DFT results

Within DFT (r2SCAN), sodium ferrate(V) (Na₃FeO₄) (space group I4/mmm) (remark: not the ground state) is found to have a total spin moment of 5.00 μB/formula unit.
Y2Ru5Zn5 (space group Pmmm) was studied in DFT (r2SCAN), where its total spin moment equals 1.34 μB per formula unit.
tungsten carbide (WC) (space group Pmma) was studied in DFT (PBE), where its total spin moment equals 0.00 μB per formula unit.
ScZr₃Co₈ (space group R3m) was studied in DFT (r2SCAN), where its total magnetic moment per formula unit equals 7.76 μ_B.
Within DFT (r2SCAN), Ti₁₀GeSb₆ (space group P3̄1m) is found to have a net moment of 0.00 μB/formula unit.
Fe₃Ga₂ (space group R3̄m) was studied in DFT (r2SCAN), where its total spin moment per formula unit equals 6.53 μB.
TiVO₃ (space group R3̄) was studied in r2SCAN+U, where its magnetic moment equals 0.00 μB/formula unit.
Zn₄SnP₄ (space group P4̄m2) was studied in DFT (r2SCAN), where its net moment equals 0.00 μB/formula unit.
NaAlTe2 (space group I4/mcm) was studied in r2SCAN+rVV10, where its net magnetic moment equals 0.00 μB per formula unit.
TlLaSe₂ (space group R3̄m) was studied in hybrid DFT (HSE06), where its total magnetic moment equals 0.00 μB per formula unit.
Within DFT (r2SCAN), NiPt4Ag3 (space group P3m1) (remark: doubtful; another spin order may be lower) is found to have a magnetic moment of 1.72 μB/formula unit.
Within DFT (r2SCAN), CeCo₂Al₉ (space group P6/mmm) is found to have a net magnetic moment of 1.41 μB/formula unit.